Simulation summary

rhombohedral ZnGeAsP (R3m), at 600 kelvin | r²SCAN | median speed (heat carriers along the best direction): 2.1 km/s | median lifetime (heat carriers along the best direction): 26 ps
Sc2Se3 (Immm), at 300 K | r²SCAN | median speed (heat carriers along the best direction): 2.1 km/s | median lifetime (heat carriers along the best direction): 14 ps
orthorhombic rubidium gold sulfide (RbAuS) (Cmcm), at 300 kelvin | r²SCAN+rVV10 | median speed (heat carriers along the best direction): 1.5 km/s | median lifetime (heat carriers along the best direction): 7.4 ps
TeSe (P1), at 600 K | r²SCAN+rVV10 | median speed (heat carriers along the worst direction): 0.93 km/s | median lifetime (heat carriers along the worst direction): 4.8 ps
CaNiPt3O8 (R-3m), at 600 K | r²SCAN+U | median speed (heat carriers along the best direction): 2.9 km/s | median lifetime (heat carriers along the best direction): 11 ps
orthorhombic cesium manganese tin telluride (Cs₂MnSnTe₄) (Fddd), at 300 kelvin | r²SCAN+rVV10 | median speed (heat carriers along the worst direction): 0.75 km/s | median lifetime (heat carriers along the worst direction): 13 ps
triclinic LiH₂C₅O₄ (P1̄), at 300 kelvin | r²SCAN | median speed (heat carriers along the best direction): 2.1 km/s
hexagonal WMo₃Se₂S₆ (P6̄m2), at 600 kelvin | r²SCAN+rVV10 | median speed (heat carriers along the worst direction): 1.5 km/s | median lifetime (heat carriers along the worst direction): 41 ps
monoclinic chromium sulfide (Cr₂S₃) (P2₁/m), at 600 kelvin | r²SCAN | median speed (heat carriers along the best direction): 2.5 km/s | median lifetime (heat carriers along the best direction): 6.1 ps
Nb3S4 (P63/m), at 300 K | r²SCAN | median speed (heat carriers along the worst direction): 2.1 km/s | median lifetime (heat carriers along the worst direction): 20 ps
α-EuB₂O₄, at 300 kelvin | r²SCAN | median speed (heat carriers): 4.0 km/s | median lifetime (heat carriers): 1.6 ps
orthorhombic CrAsS₃ (Pnma), at 600 kelvin | r²SCAN+rVV10 | median speed (heat carriers along the worst direction): 1.7 km/s | median lifetime (heat carriers along the worst direction): 13 ps
TeSeF (P-1), at 300 K | r²SCAN+rVV10 | median speed (heat carriers along the best direction): 1.9 km/s | median lifetime (heat carriers along the best direction): 5.0 ps
monoclinic Sr₂Ag(BO₃)₂ (C2/m), at 300 kelvin | r²SCAN | median speed (heat carriers along the worst direction): 1.4 km/s | median lifetime (heat carriers along the worst direction): 3.4 ps
monoclinic calcium copper manganese telluride (CaCuMnTe₃) (P2₁/m), at 300 kelvin | r²SCAN+rVV10 | median speed (heat carriers along the best direction): 1.5 km/s | median lifetime (heat carriers along the best direction): 6.8 ps
orthorhombic barium calcium zinc phosphide (BaCaZnP₂) (Cmc2₁), at 600 kelvin | r²SCAN+rVV10 | median speed (heat carriers along the worst direction): 1.8 km/s | median lifetime (heat carriers along the worst direction): 12 ps
orthorhombic sodium platinum oxide (Na₂PtO₂) (Immm), at 600 kelvin | r²SCAN | median speed (heat carriers along the best direction): 3.6 km/s | median lifetime (heat carriers along the best direction): 6.3 ps
1T-HfS₂, at 600 kelvin | r²SCAN+rVV10 | median speed (heat carriers along the worst direction): 1.5 km/s | median lifetime (heat carriers along the worst direction): 36 ps
monoclinic strontium lead iodide (Sr₄PbI₄) (C2/m), at 300 kelvin | r²SCAN+rVV10 | median speed (heat carriers along the best direction): 1.0 km/s | median lifetime (heat carriers along the best direction): 13 ps
orthorhombic calcium titanium tin oxide (CaTi₂SnO₆) (Amm2), at 300 kelvin | r²SCAN | median speed (heat carriers along the worst direction): 2.1 km/s | median lifetime (heat carriers along the worst direction): 9.6 ps
tetragonal NdBi₂O₄Cl (P4/mmm), at 600 kelvin | r²SCAN | median speed (heat carriers along the worst direction): 1.1 km/s | median lifetime (heat carriers along the worst direction): 9.8 ps
Ag2ZnSnTe2S2 (Fmm2), at 300 K | r²SCAN+rVV10 | median speed (heat carriers along the best direction): 1.2 km/s | median lifetime (heat carriers along the best direction): 4.5 ps
monoclinic cesium vanadium sulfide (CsVS₂) (C2/c), at 300 kelvin | r²SCAN+rVV10 | median speed (heat carriers along the worst direction): 1.3 km/s | median lifetime (heat carriers along the worst direction): 11 ps
K2MgZr2Se6 (C2/m), at 300 K | r²SCAN+rVV10 | median speed (heat carriers along the worst direction): 1.2 km/s | median lifetime (heat carriers along the worst direction): 7.3 ps
MgMnSiO₄ olivine, at 600 kelvin | r²SCAN+U | median speed (heat carriers along the best direction): 2.9 km/s | median lifetime (heat carriers along the best direction): 2.3 ps
triclinic NbS₂Br₂ (P1̄), at 300 kelvin | r²SCAN+rVV10 | median speed (heat carriers along the worst direction): 1.2 km/s | median lifetime (heat carriers along the worst direction): 33 ps
hexagonal zirconium sulfide (ZrS₂) (P6₃mc), at 300 kelvin | r²SCAN+rVV10 | median speed (heat carriers along the worst direction): 1.8 km/s | median lifetime (heat carriers along the worst direction): 28 ps
rhombohedral Rb₂TiTeO₆ (R3), at 600 kelvin | r²SCAN | median speed (heat carriers along the best direction): 2.1 km/s | median lifetime (heat carriers along the best direction): 3.6 ps
rhombohedral platinum tin sulfide (PtSn₃S₈) (R3̄m), at 600 kelvin | r²SCAN+rVV10 | median speed (heat carriers along the worst direction): 1.4 km/s | median lifetime (heat carriers along the worst direction): 36 ps
MoO2 (R3m), at 600 K | r²SCAN+U+rVV10 | median speed (heat carriers along the worst direction): 1.8 km/s | median lifetime (heat carriers along the worst direction): 17 ps
monoclinic La₂CuP₂O (C2/m), at 600 kelvin | r²SCAN | median speed (heat carriers along the best direction): 1.9 km/s | median lifetime (heat carriers along the best direction): 4.5 ps
orthorhombic cesium sodium hafnium oxide (CsNaHfO₃) (Cmcm), at 300 kelvin | r²SCAN | median speed (heat carriers along the best direction): 2.1 km/s | median lifetime (heat carriers along the best direction): 9.3 ps